Nb$_3$SiN in Cmcm, No. 63
functional: r²SCAN
elastic constant C$_{11}$: 373 GPa
elastic constant C$_{12}$: 164 GPa
elastic constant C$_{13}$: 176 GPa
elastic constant C$_{22}$: 350 GPa
elastic constant C$_{23}$: 157 GPa
elastic constant C$_{33}$: 454 GPa

Zr2Pt2GaBi in I-42d
functional: r²SCAN
elastic constant C$_{11}$: 202 GPa
elastic constant C$_{12}$: 105 GPa
elastic constant C$_{13}$: 103 GPa
elastic constant C$_{33}$: 201 GPa
elastic constant C$_{44}$: 66.7 GPa
elastic constant C$_{66}$: 66.6 GPa

La2In3Ge3 in Pmmm
functional: r²SCAN
elastic constant C$_{44}$: 35.0 GPa
elastic constant C$_{55}$: 30.7 GPa
elastic constant C$_{66}$: 36.2 GPa

Ba$_2$AuSe in Pmmn, No. 59
functional: r²SCAN+rVV10
elastic constant C$_{11}$: 52.6 GPa
elastic constant C$_{12}$: 12.4 GPa
elastic constant C$_{13}$: 33.4 GPa
elastic constant C$_{22}$: 76.7 GPa
elastic constant C$_{23}$: 16.6 GPa
elastic constant C$_{33}$: 55.2 GPa